Compound; Space group; Functional; (ρλ)_max (worst transport axis) [×10⁻¹⁶ Ω m²]
Sn1 Sr2 Zn2; C2/m; r2SCAN; 82.5
Au1 Ca8 Pt2; Cm; r2SCAN; 31.0